{"compound": "Mn1 Pd6 Sb2", "space_group": "No. 12", "method": "r²SCAN", "Fermi-level DOS projected onto Mn 3d orbitals (per eV per Mn atom)": 0.19, "Fermi-level DOS projected onto Pd 4d orbitals (per eV per Pd atom)": 0.29, "Fermi-level DOS projected onto Sb 5s orbitals (per eV per Sb atom)": 0.11, "Fermi-level DOS projected onto Sb 5p orbitals (per eV per Sb atom)": 0.44}
{"compound": "Au1 Mn4 N2 Ni1", "space_group": "No. 187", "method": "r²SCAN", "Fermi-level DOS projected onto Mn 3d orbitals (per eV per Mn atom)": 0.29, "Fermi-level DOS projected onto Ni 3d orbitals (per eV per Ni atom)": 0.62, "Fermi-level DOS projected onto Au 5d orbitals (per eV per Au atom)": 0.074, "Fermi-level DOS projected onto N 2p orbitals (per eV per N atom)": 0.16}
{"compound": "Hf1 Si2 Zr1", "space_group": "No. 11", "method": "r²SCAN", "Fermi-level DOS projected onto Hf 5d orbitals (per eV per Hf atom)": 0.32, "Fermi-level DOS projected onto Zr 4d orbitals (per eV per Zr atom)": 0.33, "Fermi-level DOS projected onto Si 3p orbitals (per eV per Si atom)": 0.059}
{"compound": "HfTi3Se", "space_group": "Pnma", "method": "r²SCAN", "Fermi-level DOS projected onto Hf 5d orbitals (per eV per Hf atom)": 0.66, "Fermi-level DOS projected onto Ti 3d orbitals (per eV per Ti atom)": 0.95, "Fermi-level DOS projected onto Se 4p orbitals (per eV per Se atom)": 0.043}
{"compound": "Al1 In1 La6", "space_group": "No. 123", "method": "r²SCAN", "Fermi-level DOS projected onto La 5d orbitals (per eV per La atom)": 1.30, "Fermi-level DOS projected onto La 4f orbitals (per eV per La atom)": 0.14, "Fermi-level DOS projected onto In 5s orbitals (per eV per In atom)": 0.010, "Fermi-level DOS projected onto In 5p orbitals (per eV per In atom)": 0.70, "Fermi-level DOS projected onto Al 3p orbitals (per eV per Al atom)": 0.72}
{"compound": "Bi3 Te4", "space_group": "No. 65", "method": "r2SCAN+rVV10", "Fermi-level DOS projected onto Bi 6s orbitals (per eV per Bi atom)": 0.010, "Fermi-level DOS projected onto Bi 6p orbitals (per eV per Bi atom)": 0.64, "Fermi-level DOS projected onto Te 5s orbitals (per eV per Te atom)": 0.044, "Fermi-level DOS projected onto Te 5p orbitals (per eV per Te atom)": 0.15}
{"compound": "Cu2 La3 Sn2", "space_group": "No. 71", "method": "r²SCAN", "Fermi-level DOS projected onto La 5d orbitals (per eV per La atom)": 0.83, "Fermi-level DOS projected onto La 4f orbitals (per eV per La atom)": 0.068, "Fermi-level DOS projected onto Cu 3d orbitals (per eV per Cu atom)": 0.068, "Fermi-level DOS projected onto Sn 5s orbitals (per eV per Sn atom)": 0.013, "Fermi-level DOS projected onto Sn 5p orbitals (per eV per Sn atom)": 0.25}
{"compound": "Co3 Ru1 Sc2", "space_group": "No. 166", "method": "r²SCAN", "Fermi-level DOS projected onto Sc 3d orbitals (per eV per Sc atom)": 0.34, "Fermi-level DOS projected onto Co 3d orbitals (per eV per Co atom)": 0.87, "Fermi-level DOS projected onto Ru 4d orbitals (per eV per Ru atom)": 0.46}
{"compound": "Ba4 Pd1 Sn1", "space_group": "No. 15", "method": "r²SCAN", "Fermi-level DOS projected onto Ba 5d orbitals (per eV per Ba atom)": 0.71, "Fermi-level DOS projected onto Pd 4d orbitals (per eV per Pd atom)": 0.048, "Fermi-level DOS projected onto Sn 5s orbitals (per eV per Sn atom)": 0.016, "Fermi-level DOS projected onto Sn 5p orbitals (per eV per Sn atom)": 0.31}
{"compound": "Ba4 O1 Zn1", "space_group": "No. 63", "method": "r²SCAN", "Fermi-level DOS projected onto Ba 5d orbitals (per eV per Ba atom)": 0.60, "Fermi-level DOS projected onto Zn 3d orbitals (per eV per Zn atom)": 0.002, "Fermi-level DOS projected onto O 2p orbitals (per eV per O atom)": 0.039}
{"compound": "Fe4Co3", "space_group": "C2/m", "method": "r²SCAN", "Fermi-level DOS projected onto Fe 3d orbitals (per eV per Fe atom)": 0.32, "Fermi-level DOS projected onto Co 3d orbitals (per eV per Co atom)": 0.28}
{"compound": "Ir2 La6 Se3 Te1", "space_group": "No. 12", "method": "r2SCAN+rVV10", "Fermi-level DOS projected onto La 5d orbitals (per eV per La atom)": 0.69, "Fermi-level DOS projected onto La 4f orbitals (per eV per La atom)": 0.075, "Fermi-level DOS projected onto Ir 5d orbitals (per eV per Ir atom)": 0.097, "Fermi-level DOS projected onto Te 5s orbitals (per eV per Te atom)": 0.002, "Fermi-level DOS projected onto Te 5p orbitals (per eV per Te atom)": 0.047, "Fermi-level DOS projected onto Se 4p orbitals (per eV per Se atom)": 0.11}